| crystal | space group | functional | result |
|---|---|---|---|
| La-Mg-Sn compound La<sub>3</sub>Mg<sub>2</sub>Sn<sub>4</sub> | C2/m, #12 | r²SCAN | resistivity times mean free path along worst axis 63.6 ×10⁻¹⁶ Ω m² |
| Ba6 I3 P1 Pt2 | C2/m, #12 | r2SCAN+rVV10 | resistivity times mean free path along worst axis 91.0 ×10⁻¹⁶ Ω m²; spin polarisation of current 15 % |
| La2AgIn7 | P4mm | r²SCAN | resistivity times mean free path along worst axis 82.2 ×10⁻¹⁶ Ω m² |
| MgRuZn2 | P4/mmm | r²SCAN | resistivity times mean free path along worst axis 16.1 ×10⁻¹⁶ Ω m²; spin polarisation of current 13 % |
| strontium scandium platinum germanide (Sr<sub>2</sub>ScPt<sub>3</sub>Ge<sub>4</sub>) | P-4m2, #115 | r²SCAN | resistivity times mean free path along worst axis 33.9 ×10⁻¹⁶ Ω m² |
| Cr-Ru-Ir compound CrRu<sub>2</sub>Ir<sub>5</sub> | Fmm2, #42 | r²SCAN | resistivity times mean free path along worst axis 8.37 ×10⁻¹⁶ Ω m² |
| Ru3Rh5 | Pmm2 | r²SCAN | resistivity times mean free path along worst axis 10.6 ×10⁻¹⁶ Ω m² |
| scandium platinum gallium silicide (Sc<sub>2</sub>Pt<sub>4</sub>GaSi<sub>3</sub>) | P-4m2, #115 | r²SCAN | resistivity times mean free path along worst axis 16.2 ×10⁻¹⁶ Ω m² |
| Ca-Rh-Bi compound CaRhBi<sub>2</sub> | P4/nmm, #129 | r2SCAN+rVV10 | resistivity times mean free path along worst axis 87.1 ×10⁻¹⁶ Ω m²; spin polarisation of current -3 % |
| strontium platinum silver antimonide (Sr<sub>2</sub>Pt<sub>3</sub>AgSb<sub>4</sub>) | P-4m2, #115 | r²SCAN | resistivity times mean free path along worst axis 35.1 ×10⁻¹⁶ Ω m² |
| Mg-Ru compound Mg<sub>3</sub>Ru | Pmmn, #59 | r²SCAN | resistivity times mean free path along worst axis 30.3 ×10⁻¹⁶ Ω m² |
| Sc-Pt-Cu compound Sc<sub>2</sub>Pt<sub>3</sub>Cu<sub>4</sub> | C2/m, #12 | r²SCAN | resistivity times mean free path along worst axis 20.2 ×10⁻¹⁶ Ω m² |
| CrNi2Ir2 | Immm | r²SCAN | resistivity times mean free path along worst axis 10.8 ×10⁻¹⁶ Ω m² |
| Ti-Mn-Ir compound Ti<sub>2</sub>MnIr | P4/mmm, #123 | r²SCAN | resistivity times mean free path along worst axis 42.0 ×10⁻¹⁶ Ω m² |
| Y-Pd-Au compound YPd<sub>2</sub>Au<sub>3</sub> | Imm2, #44 | r²SCAN | resistivity times mean free path along worst axis 31.6 ×10⁻¹⁶ Ω m² |
| La-Rh-Ag-Sn compound La<sub>2</sub>Rh<sub>3</sub>AgSn<sub>4</sub> | P-4m2, #115 | r²SCAN | resistivity times mean free path along worst axis 27.8 ×10⁻¹⁶ Ω m² |